First-principles data

MoAlSi in #153
functional: r2SCAN
unit cell volume (9 atoms): 127.4 Å³

ScAuHg in #123
functional: PBEsol
volume of the unit cell (Z = 2): 115.0 Å³

Au in C2/m
functional: EAM (force field)
remark: doubtful
volume of the conventional unit cell: 102.1 Å³
number of atoms in the cell: 6
volume per atom: 17.02 Å³

Nd3LuN4 in P4/mmm
functional: r2SCAN
volume of the conventional unit cell (Z = 1): 130.4 Å³
volume per atom: 16.30 Å³

FeGe in #221
functional: rMS-RPBEl
unit cell volume: 23.46 Å³
number of atoms in the cell: 2

In<sub>4</sub>Ga<sub>3</sub>Sb<sub>3</sub>As<sub>4</sub> in #160
functional: PBEsol
cell volume V (hexagonal axes, 42 atoms): 1194 Å³
volume per atom: 28.42 Å³

PtCo3Ge2Si2 in Pm
functional: r2SCAN
unit cell volume (8 atoms): 104.3 Å³

CaAg<sub>2</sub>Te<sub>2</sub> in #164
functional: PBEsol
conventional cell volume: 131.8 Å³
number of atoms in the cell: 5
volume per atom: 26.37 Å³

ScCu<sub>2</sub> in #139
functional: r2SCAN
unit cell volume: 89.22 Å³
number of formula units Z: 2

K<sub>2</sub>Rh<sub>2</sub>NpS<sub>6</sub> in #12
functional: r2SCAN
cell volume (22 atoms): 506.0 Å³
volume per atom: 23.00 Å³

Ca<sub>2</sub>ScPd<sub>4</sub>Ga<sub>3</sub> in #115
functional: r2SCAN
unit cell volume: 193.7 Å³
number of formula units Z: 1
volume per atom: 19.37 Å³

Cs2ThF6 in P-62m
functional: PBEsol
unit cell volume (Z = 1): 170.2 Å³

cubic TiH<sub>2</sub>
functional: MACE-MPA-0 (machine-learned potential)
unit cell volume: 85.09 Å³
number of atoms in the cell: 12

NaLiO<sub>2</sub> in #67
functional: r2SCAN
cell volume V: 169.4 Å³
number of formula units Z: 4
volume per atom: 10.59 Å³

HgMn<sub>5</sub>Se<sub>2</sub>Te<sub>4</sub> in #156
functional: PBEsol
cell volume: 349.9 Å³
number of formula units Z: 1

Zn<sub>2</sub>SSe in #216
functional: PBE
unit cell volume: 1396 Å³
number of formula units Z: 16
volume per atom: 21.81 Å³

Zr<sub>4</sub>N<sub>4</sub>BrClI<sub>2</sub> in #42
functional: rev-vdW-DF2
unit cell volume: 1084 Å³
number of formula units Z: 4

YPdAs2 in P4/nmm
functional: PET-OMat-S (machine-learned potential)
volume of the unit cell (8 atoms): 158.0 Å³

W<sub>3</sub>Mo<sub>4</sub> in #139
functional: r2SCAN
volume of the conventional unit cell (Z = 2): 220.8 Å³

As<sub>2</sub>O<sub>5</sub> in #19
functional: r2SCAN
unit-cell volume: 342.7 Å³
number of atoms in the cell: 28

ScC<sub>3</sub>Bi<sub>4</sub> in #156
functional: r²SCAN+rVV10
unit cell volume (16 atoms): 374.1 Å³

Zn<sub>2</sub>STe in #156
functional: PET-OMat-S (machine-learned potential)
cell volume V: 99.24 Å³
number of formula units Z: 1
volume per atom: 24.81 Å³

PSeAt in #14
functional: r²SCAN+rVV10
cell volume V (12 atoms): 372.7 Å³

ordered Mg<sub>0.25</sub>Zn<sub>0.75</sub>O in #215
functional: r2SCAN
unit cell volume: 94.40 Å³
number of atoms in the cell: 8
volume per atom: 11.80 Å³